Simulation summary

| crystal | symmetry | functional | remark | result |
|---|---|---|---|---|
| In₂Y | I4₁/amd, tetragonal | DFT (r2SCAN) | - | net moment per formula unit 0.00 μB |
| CdMg₇O₆₄Zn₅₆ | Cm, monoclinic | DFT (r2SCAN) | - | total spin moment per formula unit 0.00 μB |
| NaLaTc2O6 | Pmc21 | hybrid DFT (HSE06) | - | total spin moment 0.00 μB/formula unit |
| β-As₃V₄ | - | DFT-PBEsol | - | magnetic moment 0.00 μB/formula unit |
| Ag₂BaSb₄ | Fddd, orthorhombic | DFT (r2SCAN) | - | magnetic moment 0.00 μB/formula unit |
| Mn₅Nb₄Ni₃ | P6̄m2, hexagonal | DFT-PBE | - | M_tot 0.00 μB per formula unit |
| MnNi₂Pt | Cmmm, orthorhombic | DFT-PBEsol | not the ground state | total spin moment 5.04 μB per formula unit |
| ErFSe | P4/nmm, tetragonal | DFT (r2SCAN) | another spin order may be lower | net magnetisation per formula unit 2.93 μ_B |
| InPt₂Y₂ | P4/mbm, tetragonal | DFT (r2SCAN) | - | magnetic moment per formula unit 0.00 μB |
| AlB₁₄C₆MgN₈Na | P3, trigonal | DFT (r2SCAN) | - | net magnetic moment 0.00 μB per formula unit |
| La3GaN | R-3c | DFT-PBEsol | - | magnetic moment 0.00 μB per formula unit |
| AgAlBe₃O₅ | R3m, rhombohedral | DFT (r2SCAN) | - | total magnetic moment 0.00 μB per formula unit |
| LaSn | Fm-3m | DFT-PBE | - | magnetic moment 0.00 μB/formula unit |
| BaMn2O8 | Fddd | r2SCAN+U | - | net magnetisation per formula unit 0.00 μ_B |
| BCr₃Re₂ | P4₁32, cubic | DFT-PBE | - | net magnetic moment 0.00 μB per formula unit |
| Ag₂NiO₃ | P3̄m1, trigonal | r2SCAN+U | - | net moment 0.00 μB/formula unit |